First-principles data

Ca12Ni6Ga in No. 204 by r2SCAN → total spin moment per formula unit 2.49 μB
Ca12Hf5GeO24 in No. 2 by r2SCAN → total spin moment 0.00 μB per formula unit
Mn2Mo3O8 in P63mc by PBE+U (remark: it relaxed far from the starting structure; in its own antiferromagnetic order) → net moment 0.00 μB/formula unit
BiTa2O6 in No. 123 by PBEsol → total magnetic moment 0.00 μB per formula unit
Zn2Cr3O8 in No. 166 by r²SCAN+U (remark: the magnetic order is undecided) → magnetic moment 0.00 μB/formula unit
Sc3ZnC in No. 74 by r2SCAN → net magnetic moment 0.00 μB per formula unit
GdNiSn in No. 194 by r2SCAN (remark: another spin order may be lower) → total magnetic moment 7.10 μB per formula unit
Pd5Pb3 in No. 59 by r2SCAN → magnetic moment per formula unit 0.00 μB
CuCrC2O6 in No. 148 by r2SCAN (remark: another spin order may be lower) → total magnetic moment 3.0 μB/formula unit
BaSrFe2O6 in No. 225 by r2SCAN (remark: another spin order may be lower) → total magnetic moment per formula unit 7.99 μB
CsLuCl4 in No. 13 by PBE → total spin moment per formula unit 0.00 μB
BaHgO2 in No. 166 by HSEsol → magnetic moment per formula unit 0.00 μB
GaSn3S7 in No. 148 by r²SCAN+rVV10 → magnetic moment 0.00 μB/formula unit
Y3CBi in No. 221 by r2SCAN → total magnetic moment 0.00 μB per formula unit
KTaWO6 in No. 76 by r2SCAN → total magnetic moment per formula unit 0.00 μB
Sc5Ni2Te2 in No. 63 by PBE → total spin moment 0.00 μB/formula unit
Ti5Te in No. 189 by r2SCAN → net magnetic moment 0.13 μB/formula unit
Na2NiS2 in No. 36 by r²SCAN+rVV10 → total magnetic moment 0.00 μB/formula unit
Nb2Ge in No. 59 by r2SCAN → magnetic moment per formula unit 0.00 μB
Mn6ZnGeC2 in No. 123 by PBE (remark: another spin order may be lower) → net moment 7.67 μB/formula unit
NiPd2O4 in No. 227 by r2SCAN → magnetic moment 0.00 μB per formula unit
monoclinic perovskite bismuth manganese trioxide in No. 15 by r2SCAN → total spin moment per formula unit 4.0 μB
rubidium hexafluorohafnate(IV) (Rb2HfF6) in No. 225 by r²SCAN+rVV10 → total spin moment 0.00 μB/formula unit
indium antimonate (InSbO4) in No. 65 by HSE06+D3 → magnetic moment 0.00 μB/formula unit